* Zr2TiIr2In3 in Amm2: MACE-MPA-0 (machine-learned potential) unit cell volume 312.7 Å³, number of atoms in the cell 16
* Y2Rh4GaGe3 in P-4m2: r²SCAN unit cell volume (Z = 1) 175.1 Å³, volume per atom 17.51 Å³